perovskite LaLuO<sub>3</sub>(100)/cubic Ge(110) heterostructure by r2SCAN+rVV10 with HSE06 band edges => valence band offset of the film with respect to the substrate -3.54 eV, conduction band offset of the film with respect to the substrate 2.34 eV
orthorhombic Ta<sub>3</sub>N<sub>5</sub>(001)/rhombohedral RbTmO<sub>2</sub>(10-14) heterostructure by r2SCAN+rVV10 with HSE06 band edges (remark: 4f levels left out) => valence band offset of the film with respect to the substrate 2.11 eV, conduction band offset of the film with respect to the substrate -0.78 eV
orthorhombic BaTiO<sub>3</sub>(100)/cubic TiNiSn(110) heterostructure, fit 2 by r2SCAN+rVV10 with HSE06 band edges => valence band offset of the film with respect to the substrate -2.95 eV, conduction band offset of the film with respect to the substrate -0.0338 eV
P4/nmm BaHCl(001) on P4/nmm BaHI(001) by r2SCAN+rVV10 with HSE06 band edges => valence band offset of the film with respect to the substrate -0.61 eV, conduction band offset of the film with respect to the substrate 0.33 eV
zircon-type CaCrO<sub>4</sub>(100)/tetragonal CuGaS<sub>2</sub>(101) heterostructure by r2SCAN+rVV10 with HSE06 band edges => valence band offset of the film with respect to the substrate -2.79 eV, conduction band offset of the film with respect to the substrate -1.42 eV
trigonal La<sub>2</sub>O<sub>3</sub>(0001)/cubic PbSe(111) heterostructure by r2SCAN+rVV10 with HSE06 band edges => valence band offset of the film with respect to the substrate -3.01 eV
triclinic HfZrO<sub>4</sub>(101) [baddeleyite (-101)]/P-AuBr(001) heterostructure by r2SCAN+rVV10 with HSE06 band edges => valence band offset of the film with respect to the substrate -1.15 eV, conduction band offset of the film with respect to the substrate 1.72 eV
P4/nmm LaOF(001) on I-42m Cu2CdSnTe4(001) by r2SCAN+rVV10 with HSE06 band edges => valence band offset of the film with respect to the substrate -2.18 eV, conduction band offset of the film with respect to the substrate 3.70 eV